First-principles data

formula & symmetry & method & remark & result \\
\hline
MgZn2P2 & P42/nmc & HSEsol & - & cell volume V 762.4 Å³; number of atoms in the cell 40; volume per atom 19.06 Å³ \\
In$_4$AlP$_3$As$_2$ & No. 160 & GFN1-xTB (tight binding) & - & volume of the unit cell (hexagonal axes) 768.7 Å³; number of formula units Z 3 \\
Ge2Sb2S5 & P-3m1 & r2SCAN+rVV10 & - & conventional cell volume (Z = 1) 205.4 Å³ \\
beta-GaS & - & MACE-MPA-0+D3(BJ) (machine-learned potential) & - & unit cell volume (8 atoms) 176.7 Å³ \\
CoO2H & R-3m & r²SCAN & - & unit cell volume (hexagonal axes) 90.96 Å³; number of atoms in the cell 12 \\
ordered ZnSe$_{0.25}$Te$_{0.75}$ & No. 166 & SevenNet-0 (machine-learned potential) & - & volume of the unit cell (hexagonal axes, 24 atoms) 545.3 Å³ \\
Ag$_2$ZnSnS$_4$ & No. 121 & optB86b-vdW & - & volume of the unit cell (Z = 2) 366.2 Å³; volume per atom 22.89 Å³ \\
Ca$_3$NF$_3$ & No. 221 & r2SCANh & - & cell volume 108.9 Å³; number of formula units Z 1 \\
Ir2Ni4In2BC & I4/mmm & HISS & - & unit cell volume (20 atoms) 244.7 Å³ \\
Sc$_3$Mg$_7$N$_2$ & No. 164 & r²SCAN & - & conventional cell volume (Z = 1) 229.7 Å³ \\
Cd$_3$HgTe$_4$ & No. 215 & PBEsol & - & volume of the unit cell 273.9 Å³; number of formula units Z 1 \\
Ba$_2$La$_2$O$_2$Se$_2$S & No. 12 & SevenNet-0 (machine-learned potential) & - & unit cell volume (18 atoms) 497.8 Å³; volume per atom 27.66 Å³ \\
AgIr & No. 123 & LDA & doubtful & volume of the conventional unit cell 30.01 Å³; number of atoms in the cell 2 \\
YCuS$_2$ & No. 62 & HSE06 & - & cell volume V (16 atoms) 333.6 Å³ \\
BaSm$_{63}$ & No. 225 & r²SCAN & - & unit cell volume 8758 Å³; number of atoms in the cell 256 \\
Mg$_6$BiSbN & No. 216 & LAK & - & cell volume 724.9 Å³; number of formula units Z 4 \\
Ru$_5$Ir & No. 65 & N12 & - & cell volume 162.7 Å³; number of formula units Z 2; volume per atom 13.56 Å³ \\
AcTh$_3$N$_5$ & No. 160 & r²SCAN & - & cell volume (hexagonal axes, Z = 3) 485.2 Å³; volume per atom 17.97 Å³ \\
LuMn$_4$Si$_2$ & No. 136 & PBE & - & conventional cell volume (14 atoms) 184.7 Å³ \\
ScHf$_3$C$_2$Te$_2$ & No. 187 & PET-MAD-S 1.6 (machine-learned potential) & - & unit-cell volume (16 atoms) 281.2 Å³ \\
Tl$_2$BiInBr$_6$ & No. 146 & r2SCAN+rVV10 & - & unit cell volume (hexagonal axes, 30 atoms) 1063 Å³ \\
Hg7InS6Cl5 & P-1 & MS2 & - & unit cell volume (38 atoms) 992.6 Å³ \\
UHfC2 & R-3m & r²SCAN & - & volume of the unit cell (hexagonal axes, 12 atoms) 167.4 Å³; volume per atom 13.95 Å³ \\
C12H4I4Se2S4 & P-1 & HSE06+D3(BJ) & - & unit-cell volume (Z = 1) 442.1 Å³ \\
LiSi & Fd-3m & PBEsol & doubtful & unit cell volume 235.1 Å³; number of formula units Z 8 \\
foordite SnNb$_2$O$_6$ & - & LAK & - & unit-cell volume 484.2 Å³; number of formula units Z 4 \\
IrPt$_3$Si$_4$ & No. 6 & PBE & - & conventional cell volume 121.1 Å³; number of formula units Z 1 \\
Mg$_2$LaScMn$_4$Al$_2$ & No. 21 & PET-OMat-S (machine-learned potential) & - & volume of the conventional unit cell 365.4 Å³; number of atoms in the cell 20 \\
ordered Sn$_{1.5}$Si$_{1.5}$N$_4$ & No. 6 & PET-OMat-S (machine-learned potential) & - & cell volume (14 atoms) 190.1 Å³ \\
Sn$_2$(OH)$_2$Cl$_6$·5H$_2$O & No. 15 & r2SCAN+rVV10 & - & cell volume V (Z = 4) 1460 Å³; volume per atom 13.52 Å³ \\
LiMg2Ge & Fm-3m & LDA & - & unit cell volume 285.2 Å³; number of atoms in the cell 16 \\
GeSiO$_4$ & No. 9 & PBE & - & unit-cell volume 459.6 Å³; number of formula units Z 4 \\